Simulation summary

WO2I2 (P4/mmm) / r²SCAN+rVV10 / shortest W–O distance: 1.89 Å / shortest W–I distance: 2.70 Å
Mg5In3 (Fmmm) / r²SCAN / density ρ: 4.29 g/cm^3 / energy relative to competing phases: 10 meV atom⁻¹ / cohesive energy: 2.09 eV/atom / DOS(EF): 0.35 per eV per atom
Sc3Hf2TiN6 (C2/m) / r²SCAN / average Sc Bader charge: 1.79 e / average Hf Bader charge: 2.21 e / average Ti Bader charge: 1.80 e / average N Bader charge: -1.93 e
WTeSe (P-3m1) / r²SCAN+rVV10 / number of electrons in occupied 5d states per W atom: 5.1 / centre of gravity of the occupied W 5d states with respect to the top of the valence band: -2.96 eV / number of electrons in occupied 5s states per Te atom: 1.8 / centre of gravity of the occupied Te 5s states with respect to the top of the valence band: -11.43 eV / number of electrons in occupied 5p states per Te atom: 4.1 / centre of gravity of the occupied Te 5p states with respect to the top of the valence band: -3.37 eV
In2Al3N5 (I-4m2) / GGA-PBEsol (remark: without LO-TO splitting) / highest optical phonon frequency at Γ: 750 1/cm
Cu2SnTe3 (101)/fcc Co (111) / r²SCAN+rVV10 / work of separation: 1.88 J m-2 / shortest distance across the interface: 2.46 Å / contact potential difference (CPD): -0.78 eV
La2Ni2Zn (C2/c) / r²SCAN / number of electrons in occupied 5d states per La atom: 2.6 / normalized first moment of the occupied La 5d projected density of states about EF: -2.07 eV / number of electrons in occupied 4f states per La atom: 0.2 / normalized first moment of the occupied La 4f projected density of states about EF: -1.53 eV / number of electrons in occupied 3d states per Ni atom: 8.9 / normalized first moment of the occupied Ni 3d projected density of states about EF: -1.85 eV
Ag2BeSnS4 (I-4), (100) surface, ending in S over S / r²SCAN / E_surf: 0.59 J m-2
pyrochlore In2Ru2O7 / r²SCAN / energy above the hull (EAH): 49 meV atom⁻¹ / cohesive energy: 4.83 eV/atom / density ρ: 7.25 g/cm^3
La2Mn2O3Se2 (I4/mmm) / r²SCAN / 298 K rms displacement ⟨u_c²⟩^(1/2) of selenium atoms: 0.089 Å / rms vibrational amplitude of selenium in a direction perpendicular to c at 298 K: 0.098 Å
VMo5Rh6 (Immm) / r²SCAN / atomic volume: 14.3 Å³ per atom
Li5GaGe2O8 (P21) / r²SCAN / me* (DOS): 0.48 m_e / conduction-band effective DOS at room temperature: 8.3e+18 cm⁻³ / energy distance from the lowest conduction band to the next: 1.21 eV / mh*: 12 m_e / effective hole mass for density of states calculations: 11 m_e / effective density of states in the valence band at room temperature: 9.5e+20 cm⁻³